Computed values

Crystal; Space group; Theory; Result
Pd2Ag; I4/mmm, No. 139; DFT (r2SCAN); "field gradient Vzz (Pd) -3.32 ×10²¹ V/m²; field gradient's asymmetry (Pd) 0.00; quadrupole coupling size (Pd) 53.0 MHz; highest NQR line (Pd) 15.9 MHz; field gradient Vzz (Ag) -1.57 ×10²¹ V/m²; field gradient's asymmetry (Ag) 0.00"
Sr3FeSbO7; I4mm, No. 107; r2SCAN+U; "field gradient Vzz (Fe) 5.99 ×10²¹ V/m²; field gradient's asymmetry (Fe) 0.00; field gradient Vzz (Sb) -18.7 ×10²¹ V/m²; field gradient's asymmetry (Sb) 0.00; quadrupole coupling size (Sb) 246 MHz; highest NQR line (Sb) 73.7 MHz"
Al2O3; P-31c, No. 163; DFT (r2SCAN); "field gradient Vzz (O) -3.18 ×10²¹ V/m²; field gradient's asymmetry (O) 0.73; quadrupole coupling size (O) 1.97 MHz; highest NQR line (O) 0.545 MHz"
CaAg2Zn; Pnma; DFT (r2SCAN); "field gradient Vzz (Zn) 4.10 ×10²¹ V/m²; field gradient's asymmetry (Zn) 0.14; quadrupole coupling size (Zn) 12.1 MHz; highest NQR line (Zn) 3.62 MHz"
YHf4Ir5; P4/mmm, No. 123; DFT (r2SCAN); "field gradient Vzz (Y) -7.46 ×10²¹ V/m²; field gradient's asymmetry (Y) 0.00"
ordered CaZn2Ga0.5Al1.5; P-4m2, No. 115; DFT (r2SCAN); "field gradient Vzz (Ca) 1.23 ×10²¹ V/m²; field gradient's asymmetry (Ca) 0.28; quadrupole coupling size (Ca) 1.21 MHz; highest NQR line (Ca) 0.258 MHz; field gradient Vzz (Ga) -2.62 ×10²¹ V/m²; field gradient's asymmetry (Ga) 0.00"
LaNi2GaAs; P4/nmm; DFT (r2SCAN); "field gradient Vzz (La) 3.94 ×10²¹ V/m²; field gradient's asymmetry (La) 0.00; quadrupole coupling size (La) 19.6 MHz; highest NQR line (La) 4.21 MHz; field gradient Vzz (Ga) -2.64 ×10²¹ V/m²; field gradient's asymmetry (Ga) 0.00"
Ti6GaSb2; P-62m; DFT (r2SCAN); "field gradient Vzz (Ga) -5.23 ×10²¹ V/m²; field gradient's asymmetry (Ga) 0.00; quadrupole coupling size (Ga) 21.6 MHz; highest NQR line (Ga) 10.8 MHz; field gradient Vzz (Sb) 5.43 ×10²¹ V/m²; field gradient's asymmetry (Sb) 0.00"
Pa3Pd2Si4; C2/m, No. 12; DFT (r2SCAN); "field gradient Vzz (Pd) 5.93 ×10²¹ V/m²; field gradient's asymmetry (Pd) 0.31; quadrupole coupling size (Pd) 94.6 MHz; highest NQR line (Pd) 27.9 MHz"
La3RuSb; Pnma; r2SCAN+rVV10; "field gradient Vzz (Ru) 10.4 ×10²¹ V/m²; field gradient's asymmetry (Ru) 0.87; quadrupole coupling size (Ru) 115 MHz; highest NQR line (Ru) 31.2 MHz; field gradient Vzz (Sb) -1.33 ×10²¹ V/m²; field gradient's asymmetry (Sb) 0.38"
Ni3Rh2Cu; Fddd, No. 70; DFT (r2SCAN); "field gradient Vzz (Rh) 1.25 ×10²¹ V/m²; field gradient's asymmetry (Rh) 0.97; field gradient Vzz (Cu) 0.68 ×10²¹ V/m²; field gradient's asymmetry (Cu) 0.80; quadrupole coupling size (Cu) 3.64 MHz; highest NQR line (Cu) 2.01 MHz"
Cs2Rb3LiI6; C2/m, No. 12; r2SCAN+rVV10; "field gradient Vzz (Cs) 3.11 ×10²¹ V/m²; field gradient's asymmetry (Cs) 0.54; quadrupole coupling size (Cs) 0.258 MHz; highest NQR line (Cs) 0.054 MHz; field gradient Vzz (Li) -0.062 ×10²¹ V/m²; field gradient's asymmetry (Li) 0.12"
K2AlH4F; P4/mmm, No. 123; DFT (r2SCAN); "field gradient Vzz (F) 9.46 ×10²¹ V/m²; field gradient's asymmetry (F) 0.00"
In2AlSb3; I-4m2; r2SCAN+rVV10; "field gradient Vzz (In) -1.23 ×10²¹ V/m²; field gradient's asymmetry (In) 0.04; quadrupole coupling size (In) 23.0 MHz; highest NQR line (In) 3.84 MHz; field gradient Vzz (Al) 0.56 ×10²¹ V/m²; field gradient's asymmetry (Al) 0.00"
HfNi5B2; Immm, No. 71; DFT (r2SCAN); "field gradient Vzz (Hf) -9.72 ×10²¹ V/m²; field gradient's asymmetry (Hf) 0.29; quadrupole coupling size (Hf) 792 MHz; highest NQR line (Hf) 168 MHz; field gradient Vzz (B) 0.54 ×10²¹ V/m²; field gradient's asymmetry (B) 0.37"
EuHfRh2; P4/mmm, No. 123; DFT (r2SCAN); "field gradient Vzz (Eu) -18.0 ×10²¹ V/m²; field gradient's asymmetry (Eu) 0.00; quadrupole coupling size (Eu) 392 MHz; highest NQR line (Eu) 118 MHz; field gradient Vzz (Hf) 1.49 ×10²¹ V/m²; field gradient's asymmetry (Hf) 0.00"
CsPu(PO4)2; P-3, No. 147; r2SCAN+U; "field gradient Vzz (Cs) 8.45 ×10²¹ V/m²; field gradient's asymmetry (Cs) 0.00; quadrupole coupling size (Cs) 0.701 MHz; highest NQR line (Cs) 0.150 MHz; field gradient Vzz (P) -4.87 ×10²¹ V/m²; field gradient's asymmetry (P) 0.00"
C6H18N2O6P2; P2_1/c, No. 14; r2SCAN+rVV10; "field gradient Vzz (P) -2.42 ×10²¹ V/m²; field gradient's asymmetry (P) 0.91; field gradient Vzz (N) -4.01 ×10²¹ V/m²; field gradient's asymmetry (N) 0.18; quadrupole coupling size (N) 1.98 MHz; highest NQR line (N) 1.58 MHz"
Cs4H2BrCl; P2/m, No. 10; r2SCAN+rVV10; "field gradient Vzz (Br) 1.22 ×10²¹ V/m²; field gradient's asymmetry (Br) 0.30; quadrupole coupling size (Br) 9.13 MHz; highest NQR line (Br) 4.63 MHz; field gradient Vzz (Cl) 0.61 ×10²¹ V/m²; field gradient's asymmetry (Cl) 0.26"
Hf2MnIr; P4/mmm, No. 123; DFT (r2SCAN); "field gradient Vzz (Mn) -2.87 ×10²¹ V/m²; field gradient's asymmetry (Mn) 0.00"
Nb2AsS10; P2_12_12, No. 18; r2SCAN+rVV10; "field gradient Vzz (As) -6.09 ×10²¹ V/m²; field gradient's asymmetry (As) 0.92; quadrupole coupling size (As) 45.8 MHz; highest NQR line (As) 25.9 MHz"
NiZnGe; P4/nmm, No. 129; DFT (r2SCAN); "field gradient Vzz (Ni) 0.49 ×10²¹ V/m²; field gradient's asymmetry (Ni) 0.00; quadrupole coupling size (Ni) 1.93 MHz; highest NQR line (Ni) 0.964 MHz; field gradient Vzz (Zn) -3.91 ×10²¹ V/m²; field gradient's asymmetry (Zn) 0.00"
Y5Zn2Sn; I4/mcm, No. 140; DFT (r2SCAN); "field gradient Vzz (Zn) -4.09 ×10²¹ V/m²; field gradient's asymmetry (Zn) 0.50; quadrupole coupling size (Zn) 12.1 MHz; highest NQR line (Zn) 3.47 MHz; field gradient Vzz (Sn) -4.73 ×10²¹ V/m²; field gradient's asymmetry (Sn) 0.00"
Li2Tl(CO3)(PO4); P2_1/m, No. 11; DFT (r2SCAN); "field gradient Vzz (C) 3.27 ×10²¹ V/m²; field gradient's asymmetry (C) 0.37; field gradient Vzz (P) 0.63 ×10²¹ V/m²; field gradient's asymmetry (P) 0.65"